[r2SCAN+U+rVV10] MnRb₃Cl₆ [No. 14]: total magnetic moment per formula unit = 4.0 μB
[r2SCAN+rVV10] SnCaNaBrCl₄ [No. 14]: total magnetic moment per formula unit = 0.00 μB
[DFT-LDA] MgCoMn₂ [No. 216] (remark: doubtful; another spin order may be lower): total magnetic moment per formula unit = 1.10 μB
[r2SCANh] CdAgBS₃ [No. 20]: total magnetic moment per formula unit = 0.00 μB